{"formula": "orthorhombic Y₆Ir₅Pd", "sg": "Immm, orthorhombic", "xc": "r²SCAN", "states at Fermi level with spin-orbit coupling [per eV per atom]": 0.36}
{"formula": "rhombohedral CaAu₈Sn₃", "sg": "R3m, rhombohedral", "xc": "r²SCAN", "reflectance (450 nm) [%]": 56, "reflectance (550 nm) [%]": 63, "reflectance (633 nm) [%]": 64, "reflectance (650 nm) [%]": 64}
{"formula": "strontium dicarbide-II", "sg": "C2/c, monoclinic", "xc": "r²SCAN+SOC", "valence spin splitting [meV]": 0.00, "valence spin splitting coefficient α [eV Å]": 0.00, "conduction spin splitting [meV]": 0.00, "conduction spin splitting coefficient α [eV Å]": 0.00}
{"formula": "monoclinic Hf₂Ti₂C₃", "sg": "C2/m, monoclinic", "xc": "r²SCAN", "bulk modulus [GPa]": 195}
{"formula": "trigonal In₃Ga₈Sn", "sg": "P3m1, trigonal", "xc": "r²SCAN", "mean Bader basin volume (In) [Å³]": 23.9, "mean Bader basin volume (Ga) [Å³]": 19.3, "mean Bader basin volume (Sn) [Å³]": 26.0}
{"formula": "InMoO3", "sg": "R3c", "xc": "r²SCAN+U", "density [g/cm³]": 6.89}
{"formula": "chalcopyrite MgGeSb₂", "case": "Ge antisite on the Sb site, in the growth limit that most favours this defect", "xc": "r²SCAN+rVV10 with HSE06 band edges", "formation energy with Fermi level in mid gap [eV]": 0.61}
{"formula": "monoclinic NbZn₁₃", "sg": "C2/m, monoclinic", "xc": "r²SCAN", "plasma frequency [eV]": 3.45, "rms Fermi velocity [×10⁵ m/s]": 6.89, "resistivity times mean free path [×10⁻¹⁶ Ω m²]": 32.0, "lowest plasma frequency [eV]": 2.91, "highest plasma frequency [eV]": 4.20, "resistivity times mean free path along best axis [×10⁻¹⁶ Ω m²]": 22.1}
{"formula": "BaInO6I", "sg": "P312", "xc": "PET-MAD-S 1.6 (machine-learned potential)", "lowest optical phonon at the zone centre (negative if imaginary) [cm⁻¹]": 95.09}
{"formula": "monoclinic V₈MoTc₂(100) slab", "sg": "C2/m, monoclinic", "xc": "r²SCAN", "work function [eV]": 3.76}
{"formula": "monoclinic Y₄RhTe₂S", "sg": "P2/m, monoclinic", "xc": "r²SCAN+rVV10", "colour CIELAB (L*)": 64, "colour CIELAB (a*)": -3, "colour CIELAB (b*)": -3, "colour CIELAB (C*)": 4}
{"formula": "rhombohedral nickel(II) bromide (NiBr₂)", "sg": "R3̄m, rhombohedral", "case": "T = 300 K", "xc": "r²SCAN+U+rVV10", "cubic forces at classical thermal displacements percent of harmonic": 19, "four phonon percent of heat carrying phonons scattering": 9, "tunnelling percent of conductivity": 1}
{"formula": "tetragonal AgCu₂O₄", "sg": "I4₁/a, tetragonal", "xc": "r²SCAN", "electrons per atom (filled shells, Ag 4d)": 9.3, "band centre from the Fermi level (filled shells, Ag 4d) [eV]": -3.87, "electrons per atom (filled shells, Cu 3d)": 9.1, "band centre from the Fermi level (filled shells, Cu 3d) [eV]": -3.79, "electrons per atom (filled shells, O 2p)": 4.9, "band centre from the Fermi level (filled shells, O 2p) [eV]": -4.00}
{"formula": "rhombohedral scandium triiodide (ScI₃)", "sg": "R3̄, rhombohedral", "case": "Hf-on-Sc substitution", "xc": "r²SCAN+rVV10 with HSE06 band edges", "remark": "further charges may be stable", "zero phonon line (hole capture at charge 0) [eV]": 2.23, "relaxation energy (hole capture at charge 0) [eV]": 0.48, "mean phonon energy (hole capture at charge 0) [meV]": 20, "lower bound on the Huang Rhys factor (hole capture at charge 0)": 24.4, "classical barrier to nonradiative capture (hole capture at charge 0) [eV]": 1.61, "emission peak if radiative (hole capture at charge 0) [eV]": 1.75}
{"formula": "hexagonal YMg₄Au", "sg": "P6̄2m, hexagonal", "xc": "r²SCAN", "electrons outside the atoms per formula unit": 0.24}
{"formula": "tetragonal AgAu₆Zn₂Al", "sg": "P4mm, tetragonal", "xc": "r²SCAN+rVV10", "volume [Å³ per atom]": 16.2}